Simulation summary

Crystal, Space group, Theory, Remark, Total magnetic moment [μB/formula unit]
CoRhBaSb2, I-4m2, r2SCAN meta-GGA, another spin order may be lower, 1.76
ScBaHO2, P4/mmm, r2SCAN+rVV10, -, 0.00
Rh4Fe3, C2/m, r2SCAN meta-GGA, -, 13.75
MoCsF3, Pm-3m, DFT-LDA, another spin order may be lower, 1.98
Rb3NaB2O6, P-3m1, r2SCAN meta-GGA, -, 0.00
NiAg4Te4, P21/m, r2SCAN+rVV10, -, 0.00
CaF2, P4/mmm, r2SCAN meta-GGA, -, 0.00
Cr3F7, P-1, r2SCAN+U, -, 0.00
Ga2BeSe4, I-4, r2SCAN meta-GGA, -, 0.00
NbP3, Pnma, r2SCAN meta-GGA, -, 0.00
Zr3VCN3, P4/mmm, MS-PBEl, not the ground state, 1.91
Sn2SbVO6, Pmm2, SCAN, another spin order may be lower, 1.01
AlAgCo, P3m1, PBEsol+SOC, another spin order may be lower, 1.53
Heusler SnMnPd2, -, HSE06 hybrid DFT, -, 4.6
SnNa2Ge2O7, P-1, r2SCAN meta-GGA, -, 0.00
VAlC2, P3m1, SCAN, -, 0.16